orthorhombic BaY2CuO5 (No. 62) by r2SCAN+D3 (remark: in its own antiferromagnetic order) => net moment 0.0 μB/atom
TiTa14Cr (Cmmm) by DFT-r2SCAN => net moment 0.0 μB/atom
monoclinic Cs2Np2ZrSe6 (No. 12) by r2SCAN+rVV10 => net moment 0.7 μB/atom
monoclinic BiSe2 (No. 12) by r2SCAN+D4 => net moment 0.0 μB/atom
ScNi4Si (Cmmm) by DFT-PBEsol => net moment 0.0 μB/atom
hexagonal Th3Ru2Al4 (No. 174) by DFT-r2SCAN => net moment 0.0 μB/atom
orthorhombic InAl2N3 (No. 36) by r2SCAN+rVV10 => net moment 0.0 μB/atom
cubic U4Os7Ge6 (No. 229) by DFT-r2SCAN => net moment 0.4 μB/atom